DFT-HSE06 gives NiPdAgIn (Pmmm) a unit cell volume (Z = 1) of 62.56 Å³. DFT-r2SCAN predicts that monoclinic Y₂MnFeO₆ (P2₁/c) has a unit cell volume (Z = 2) of 224.6 Å³. PET-OMat-S (machine-learned potential) predicts that CsMoSO6 (P312) has a unit cell volume of 145.8 Å³, a number of formula units Z of 1 and a volume per atom of 16.20 Å³. DFT-PBE gives ilmenite-type magnesium metastannate (R-3) a unit cell volume (hexagonal axes) of 351.0 Å³ and a number of atoms in the cell of 30. EAM (force field) predicts that orthorhombic Pt₂AuAg (Pmm2) has a unit cell volume (4 atoms) of 62.96 Å³. SevenNet-0 (machine-learned potential) predicts that orthorhombic Pb₃Ge₃STe₅ (Pmmm) has a unit cell volume (Z = 1) of 366.8 Å³. DFT-r2SCAN predicts that monoclinic Hf₃Zr₃C₂N₂ (Pm) has a unit cell volume of 147.2 Å³ and a number of atoms in the cell of 10. DFT-PBEsol gives KLaZrTiO6 (I-4) a unit cell volume (20 atoms) of 253.8 Å³ and a volume per atom of 12.69 Å³.